* FeB-type TiSi (Pnma, No. 62): N12-SX calculated energy gap 0.00 eV [measured: band gap 0 eV (metallic, no gap)]
* LaMg2Ag4 (I4/mmm, No. 139): r2SCAN resistivity × MFP, worst axis 14.2 ×10⁻¹⁶ Ω m²
* Ru2Si (C2/m, No. 12): r2SCAN mean atomic volume 12.9 A^3/atom
* MgLaScCd (F-43m, No. 216), +2% uniaxial strain parallel to [100]: LDA+SOC density of states within about 0.2 eV of the Fermi energy 1.282 states/eV per atom, average electron speed at the Fermi level 2.239 10⁵ m/s
* Sn3NO4F3 (R3, No. 146): HSE06 (remark: doubtful: two programs disagree under PBEsol) lattice constant a 11.59 Å, lattice parameter c 5.345 Å
* La2AgCu (Amm2, No. 38): MACE-MPA-0 (machine-learned potential) lowest Γ-point phonon frequency excluding acoustic modes (imaginary reported as negative) 62.23 1/cm
* BaBiSbO6 (P-31c, No. 163): r2SCAN bulk modulus B0 86 GPa
* RbVO3 (Pbcm, No. 57), n-type conduction: HSE06 with spin–orbit coupling (remark: The electrons are so heavy that they may hop rather than move in bands, which the calculation assumes) peak thermoelectric power factor per relaxation time at room temperature 12 ×10¹⁰ W/(m K² s), peak thermoelectric power factor per relaxation time at 600 K 19 ×10¹⁰ W/(m K² s), peak thermoelectric power factor per relaxation time at 900 K 20 ×10¹⁰ W/(m K² s)
* VTc2Si (P4/mmm): PBEsol calculated energy gap 0.00 eV
* Zr3InN (P-1, No. 2): r2SCAN resistivity × MFP, worst axis 38.2 ×10⁻¹⁶ Ω m², spin polarization P of the electric current 0.0 %
* TiAl on Si (100): r2SCAN energy per unit interface area 0.31 J/m2
* Ag2HgCl6 (P21/c, No. 14): r2SCAN+rVV10 maximum sphere-projected spin moment 0.20 μB
* C5H5BO4 (P21/c, No. 14), under biaxial strain of +2.4% in the (001) plane, other dimensions fixed: rVV10 hole effective mass (harmonic mean over directions) 2.555 mₑ, E_strained − E_unstrained 1.275 meV per atom, mean in-plane stress σ∥ (positive = tensile) 0.812 GPa
* Be2AlSbTe2 (Imm2, No. 44): HSE06 calculated energy gap 1.99 eV
* BaSrO2 (R-3m), Li on Sr's site: r2SCAN with HSE06 band edges charge-state transition level (0/1−) referenced to the VBM 0.81 eV, charge-state transition level (0/1−) under the CBM 3.19 eV
* AgCuGa2Te2Se2 (C2, No. 5), substitutional N on the Te site (N_Te): r2SCAN+rVV10 with HSE06 band edges charge-state transition level (0/1−) referenced to the VBM 0.04 eV, charge-state transition level (0/1−) under the CBM 1.15 eV